First-principles data

Crystal, Space group, Case, Functional, Remark, Result
CaLaCu intermetallic, #63, -, r2SCAN, -, theoretical density 4.333 g/cm^3; average distance from each atom to its closest neighbor 3.023 Å; cell length a 3.900 Å; unit cell dimension b 21.39 Å; unit-cell parameter c 4.457 Å; average of the 9 shortest interatomic distances from the Cu site 3.007 Å
Sr2Ca2P2O, I4/mmm, "(103) surface, ending in half a plane of Sr2Ca over P, from the bulk band edges", r2SCAN, -, conduction band minimum below the vacuum level 0.52 eV
ordered Sn₀.₅Ge₀.₅Se₀.₅Te₀.₅, #26, -, optB88-vdW, -, V/N 30.6 A^3/atom
HfZrPdAg intermetallic, #99, -, r2SCAN, -, number of interstitial electrons per formula unit 0.12
ordered Cu₃Ta₀.₅Nb₀.₅S₄, #115, -, r2SCAN, -, main Raman peak position 410 cm⁻¹; integrated intensity of the strongest Raman line as a percentage of the total 24; scattering efficiency per unit path length and solid angle of the strongest Raman peak 810 ×10⁻⁹ per cm per sr; total Raman scattering efficiency S 3300 ×10⁻⁹ per cm per sr; average electronic contribution to the dielectric constant 5.97
Na₂CuCoF₆ (sodium copper cobalt fluoride), #14, -, r²SCAN+U, -, distance to the convex hull 12 meV/atom; theoretical density 4.05 g/cm^3
Rh3Ir, Pm-3m, -, PBEsol, -, wavenumber of the lowest-lying optical phonon at the Brillouin zone centre (negative if imaginary) 162.3 cm⁻¹
Mn₄P₃ (manganese phosphide), #12, -, r2SCAN, -, V/N 13.2 A^3/atom
Cu₅Au₇ intermetallic, #123, -, r2SCAN, -, ΔH_f -0.05 eV atom⁻¹
LaAg₄Zn intermetallic, #65, -, PBEsol, -, V/N 19.9 A^3/atom
1L ZrSe₃/NbS₂, -, -, r²SCAN+rVV10, -, work per unit area to rigidly separate the interface 0.297 J m-2; interface distance d 3.35 Å; contact work function 6.24 eV; shift of the vacuum level caused by the 2D overlayer -0.620 eV
YNi₄Zn intermetallic, #216, -, r2SCAN, -, V/N 13.4 A^3/atom
Ta4IrZn3, Pmmm, -, PBEsol, -, V/N 15.5 A^3/atom
Cr₃B₂ (chromium boride), #127, -, r2SCAN, -, highest magnetic moment on any atom 1.11 μB; μ_0M_s 0.09 T; Fermi-level spin polarization magnitude 5 %; energy of the lowest non-ferromagnetic order relative to the ferromagnetic state -10.9 meV per magnetic atom
Cs₂PdHgBr₆ (cesium palladium mercury bromide), #139, -3% uniaxial strain along [100], evGW0@PBEsol, -, theoretical bandgap energy 2.47 eV
a-Fe₀.₅₂Co₀.₂₃P₀.₂₅, -, -, r2SCAN, a learned potential made the glass, density (d) 7.305 g/cm^3; average CN 12.13; average bond length 2.533 Å; formation energy -0.173 eV atom⁻¹
CdBeSe₂ (cadmium beryllium selenide), #122, p-type carriers, r²SCAN with spin–orbit coupling, -, "Seebeck coefficient (1e+18 cm⁻³ doping, 600 K) 615 uV/K; Seebeck coefficient (1e+19 cm⁻³ doping, 600 K) 418 uV/K; Seebeck coefficient (1e+20 cm⁻³ doping, 600 K) 234 uV/K; Seebeck coefficient (1e+21 cm⁻³ doping, 600 K) 97 uV/K"
TlPmMo₂O₈ (thallium promethium molybdenum oxide), #126, -, r2SCAN, -, V/N 15.6 A^3/atom
m-LaVO₄, -, -, revPBE, the highest of several in any direction, Γ-point LO phonon wavenumber 892 cm⁻¹
Ba₂NF, #166, -, r2SCAN, -, average net Bader charge per Ba atom 1.38 e; average net Bader charge per N atom -1.86 e; average net Bader charge per F atom -0.90 e
ordered Ta₀.₅Nb₀.₅Mn, #123, -, r2SCAN, -, mean Ta Bader volume 14.6 Å³; mean Nb Bader volume 14.1 Å³; mean Mn Bader volume 14.0 Å³
ScSnTe3, P21/m, -, r²SCAN+rVV10, -, 400–700 nm absorption cross section per volume of a sphere in water in the small-particle limit 11 μm²/μm³; 700–1350 nm absorption cross section per volume of a sphere in water in the small-particle limit 4.7 μm²/μm³
Rb5(HF2)F4·2H2O, Pccn, -, r2SCAN, -, distance to the convex hull 0.0 meV/atom; cohesion energy 3.64 eV atom⁻¹; theoretical density 3.42 g/cm^3
MgInBr₂Cl, #123, -, LDA, -, bulk modulus K 38 GPa
ordered Cd₀.₇₅Zn₀.₂₅S₀.₇₅Se₀.₂₅, #6, -, MACE-MPA-0 (machine-learned potential), -, ΔH_f -0.67 eV atom⁻¹
Zr2TaRu5Si2, P4/mbm, dilute Co solute, r2SCAN, it replaces Ru; with a chemical potential of -0.37 eV for the replaced atom, solution enthalpy referenced to the pure solute element -0.07 eV
Ti₈CN₇(111) surface, #225, a half-occupied layer of Ti termination above 4 N, r2SCAN, -, electron work function 3.71 eV
HfSiC2, P63mc, -, WC, -, V/N 13.1 A^3/atom
Pb5CdSe3S3, P4/mmm, -, r2SCAN, -, second-order elastic constant C13 16.76 GPa; second-order elastic constant C33 119.2 GPa; second-order elastic constant C44 14.58 GPa; Poisson's ratio ν_H in the Hill approximation 0.281; longitudinal wave velocity of the polycrystalline aggregate 3.421 km/s; aggregate shear-wave velocity V_S 1.887 km/s
LaSi₃N₅, #19, at 300 K, r2SCAN, -, phonon frequency below which 50% of the heat is carried 59 cm⁻¹; phonon frequency below which 90% of the heat is carried 317 cm⁻¹
Sc₂Ti₂O₅Se₂, #139, -, r²SCAN shifted to the HSE06 gap, -, theoretical excess of the optical onset over the energy gap 0.95 eV; lowest photon energy with direct absorption coefficient α_dir ≥ 10 μm⁻¹ 2.91 eV; α at 589 nm (direct transitions only) 0.28 per μm; ideal PCE at 0.5 μm absorber thickness (direct transitions only) 11.4 %
InGa2AlSb4, Ama2, -, LDA, -, ΔH_f -0.12 eV atom⁻¹